First-principles data

CsYbGeTe₃ [Cmcm] by r2SCAN+rVV10 → E_form -1.02 eV per atom
ZrTiBr4 [Cm] by HSE06 → calculated electronic band gap 1.08 eV
CsPuCl₁₄ [C2] by r2SCAN+rVV10 → saturation magnetisation μ_0M_s 0.064 T, spin polarization of the density of states at the Fermi level 65 %
ScSiSe₃ [R3̄], P_Se defect by r2SCAN+rVV10 with HSE06 band edges → no. of unpaired electrons for defect charge +1 0.00, no. of unpaired electrons for defect charge 0 1, no. of unpaired electrons for defect charge -1 0.00
In₂TeS₄ [I4/m] by GW (G0W0@r2SCAN) → calculated electronic band gap 2.64 eV
LaOs₂In₂B [P4/mmm] by PET-OMat-S (machine-learned potential) → E_form -0.18 eV per atom
Sm₂GeB₂O₈ [Pbcn] by r2SCAN (remark: 4f levels left out) → E_hull 0.0 meV atom⁻¹, crystallographic density D_x 6.13 g/cm^3
CdBeTe₂ [I4̄2d], Co_Cd defect by HSE06 → acceptor ionization energy (0/−) 1.62 eV, E_c − ε(0/−) 1.11 eV
La₂WMoC₃(0 1 0) surface [Cm], film thickness 6.8 Å by r2SCAN → specific surface energy 1.67 J/m^2
yavapaiite-type BaGeP₂O₈ by PBEsol → minimum optical phonon frequency ω_min at the Γ point (imaginary modes negative) 70.66 cm⁻¹, average lattice thermal conductivity at 300 K 2.688 W m⁻¹ K⁻¹, mean phonon thermal conductivity κ_ph at 300 K, excluding phonon-isotope scattering 2.701 W m⁻¹ K⁻¹
YTiAs [P4/nmm] by r2SCAN → T_C 170 K, T_MFA 255 K, paramagnetic Curie–Weiss temperature 245 K, bandwidth of the spin-wave dispersion 424 meV
VP4O12 [C2/c] by r2SCAN+U → E_form -2.35 eV per atom
ZrTi₃C₂Sb₂ [P3m1] by r2SCAN → shortest Ti–C distance 2.17 Å, shortest Zr–C distance 2.30 Å, shortest Ti–Sb distance 2.88 Å
amorphous Al57Si20B16Sr7 oxide by r2SCAN+rVV10 (remark: a learned potential made the glass) → longitudinal sound velocity v_l 6.28 km s⁻¹, shear-wave velocity V_S 3.56 km s⁻¹
ZnPtF₅ [C2/c] by r2SCAN → 3d-projected electron count per Zn site in the occupied bands 9.9, occupied Zn 3d band centre relative to the VBM -5.01 eV, 5d-projected electron count per Pt site in the occupied bands 7.8, occupied Pt 5d band centre relative to the VBM -2.63 eV, 2p-projected electron count per F site in the occupied bands 5.6, occupied F 2p band centre relative to the VBM -4.72 eV
BaSr₃Te₄ [Pm3̄m] by r2SCAN+rVV10 → energy separation between the two highest valence bands 0.00 eV